BaSrPtGe in R3m; DFT (PBEsol); in-plane ρλ product: 33.33 10⁻¹⁶ Ω m²; ν (Hill average): 0.321
RhCuAl$_4$ in R$\bar{3}$m; DFT (PBEsol); in-plane ρλ product: 8.963 10⁻¹⁶ Ω m²; ρλ figure of merit for c-axis transport: 12.50 10⁻¹⁶ Ω m²; ν (Hill average): 0.323; longitudinal wave velocity of the polycrystalline aggregate: 6.103 km/s; isotropic aggregate V$_S$: 3.120 km/s; Debye characteristic temperature from elastic data: 412.1 K
D022 VNi$_3$; DFT (PBEsol); in-plane ρλ product: 12.05 10⁻¹⁶ Ω m²; ρλ figure of merit for c-axis transport: 11.42 10⁻¹⁶ Ω m²
TaTiZnGa in I$\bar{4}$m2, on the lattice of ZrTiZnGa; DFT (PBEsol); in-plane ρλ product: 9.650 10⁻¹⁶ Ω m²; ρλ figure of merit for c-axis transport: 28.75 10⁻¹⁶ Ω m²
ScHfZr$_2$N in P4/mmm; DFT (PBEsol); in-plane ρλ product: 11.54 10⁻¹⁶ Ω m²; ρλ figure of merit for c-axis transport: 15.22 10⁻¹⁶ Ω m²; ν (Hill average): 0.267; longitudinal wave velocity of the polycrystalline aggregate: 5.553 km/s; isotropic aggregate V$_S$: 3.130 km/s; Debye characteristic temperature from elastic data: 393.8 K
BaCu$_2$Si in R$\bar{3}$m; r2SCAN meta-GGA; in-plane ρλ product: 13.63 10⁻¹⁶ Ω m²; ρλ figure of merit for c-axis transport: 35.30 10⁻¹⁶ Ω m²
HfCu$_2$Zn in P4/mmm; DFT (PBEsol); in-plane ρλ product: 8.714 10⁻¹⁶ Ω m²; ρλ figure of merit for c-axis transport: 5.529 10⁻¹⁶ Ω m²; ν (Hill average): 0.356; longitudinal wave velocity of the polycrystalline aggregate: 4.244 km/s; isotropic aggregate V$_S$: 2.004 km/s; Debye characteristic temperature from elastic data: 273.9 K
Pt in Fm-3m, +2% uniaxial strain along [111]; DFT (PBEsol); in-plane ρλ product: 3.361 10⁻¹⁶ Ω m²; ρλ figure of merit for c-axis transport: 3.742 10⁻¹⁶ Ω m²; strain energy: 3.800 meV per atom; applied uniaxial stress (σ > 0 for tension): 4.222 GPa
MgTaRh$_2$ in P4/mmm, on the lattice of MgWRh2; r2SCAN meta-GGA; in-plane ρλ product: 6.658 10⁻¹⁶ Ω m²; ρλ figure of merit for c-axis transport: 6.086 10⁻¹⁶ Ω m²
ZrRuPdGa in I$\bar{4}$m2; r2SCAN meta-GGA; in-plane ρλ product: 98.03 10⁻¹⁶ Ω m²; ρλ figure of merit for c-axis transport: 5.980 10⁻¹⁶ Ω m²